Task: estimate the r2SCAN+rVV10 result for B$_{2}$S$_{3}$ (diboron trisulfide) [P2$_{1}$/c].
Answer: E$_{hull}$ 0.0 meV atom⁻¹, cohesion energy 4.85 eV/atom and volumetric mass density 1.99 g cm⁻³
In experiments on B2S3 (P21/c), the density is 1.93 g/cm³ (monoclinic). In experiments on B2S3 (phase not stated), the cohesive energy is 4.4 eV per atom (heats of formation).